## LiO (P-6m2, no. 187), at p = 4 GPa
DFT (PBEsol) results
remark: doubtful
directionally averaged lattice thermal conductivity κL at 300 K: 8.329 W/mK
κL,c(300 K): 10.32 W/mK
κl,avg (300 K, no isotope scattering): 8.386 W/mK

## ZnO
DFT (r2SCAN) results
directionally averaged lattice thermal conductivity κL at 300 K: 52.78 W/mK
300 K lattice thermal conductivity (LTC) transverse to the c axis: 51.15 W/mK
κL,c(300 K): 56.05 W/mK
κl,avg (300 K, no isotope scattering): 58.78 W/mK
lab value: thermal conductivity 60 W/(m K) (ceramic, 298 K, 0.5% porosity), thermal conductivity 60 W/(m K) (wurtzite, in the basal plane), thermal conductivity 54 W/(m K) (single crystal, along c, 300 K)

## AlGaPSb (Pmm2, no. 25), +2% equibiaxial strain in (010)
PET-MAD-S 1.6 (machine-learned potential) results
directionally averaged lattice thermal conductivity κL at 300 K: 23.81 W/mK
κl,avg (300 K, no isotope scattering): 24.40 W/mK

## MgGeP2 (P-4m2, no. 115)
PET-OMat-S (machine-learned potential) results
directionally averaged lattice thermal conductivity κL at 300 K: 24.18 W/mK
300 K lattice thermal conductivity (LTC) transverse to the c axis: 27.02 W/mK
κL,c(300 K): 18.50 W/mK
κl,avg (300 K, no isotope scattering): 25.55 W/mK